YCo₃B₂ in P6/mmm, hexagonal, at 20 GPa by PET-OMat-S (machine-learned potential) (remark: without LO-TO splitting) => top optical phonon 695 cm-1
YScO2 in R-3m, at 12 GPa by HISS (remark: without LO-TO splitting) => top optical phonon 720 cm-1
MgTa₂S₄ in Imm2, orthorhombic by r2SCAN (remark: without LO-TO splitting) => top optical phonon 398 cm-1
BeCdZnSe₃ in Imm2, orthorhombic by PBEsol (remark: without LO-TO splitting) => top optical phonon 492 cm-1
chalcopyrite ZnSiSb₂, +0.5% biaxial strain in the (100) plane by r2SCAN (remark: without LO-TO splitting) => top optical phonon 339 cm-1
Y₃Ag₄MnS₈ in C2/m, monoclinic by r2SCAN (remark: has imaginary modes; without LO-TO splitting) => top optical phonon 298 cm-1
Na4Be4AsP3 in I4mm, at 6 GPa by r2SCAN (remark: without LO-TO splitting) => top optical phonon 624 cm-1
C₂H₇N₃O₂ in P1̄, triclinic by rVV10 (remark: without LO-TO splitting) => top optical phonon 3166 cm-1
MgNi₂Ga in P4/mmm, tetragonal, on the lattice of MgPd2Ga by SevenNet-l3i5 (machine-learned potential) (remark: without LO-TO splitting) => top optical phonon 234 cm-1
SrPtO₃ in Imma, orthorhombic, +1% biaxial strain in the (100) plane by MACE-MPA-0 (machine-learned potential) (remark: without LO-TO splitting) => top optical phonon 510 cm-1
CaAg2S2 in P-3m1 by PBEsol (remark: without LO-TO splitting) => top optical phonon 259 cm-1
Ge₆SiC in R3m, rhombohedral, +0.5% uniaxial strain along [0001] by MACE-MPA-0 (machine-learned potential) (remark: without LO-TO splitting) => top optical phonon 534 cm-1
AuCuIn₄ in P4/mmm, tetragonal, +0.5% biaxial strain in the (110) plane by r2SCAN (remark: without LO-TO splitting) => top optical phonon 163 cm-1
PbCd₄SeTe₄ in I4/mmm, tetragonal by r2SCAN (remark: without LO-TO splitting) => top optical phonon 125 cm-1
arsenic trisulfide (As₂S₃) in Pmn2₁, orthorhombic by rVV10 (remark: without LO-TO splitting) => top optical phonon 359 cm-1
TlBr2I in C2/m by r2SCAN+rVV10 (remark: without LO-TO splitting) => top optical phonon 166 cm-1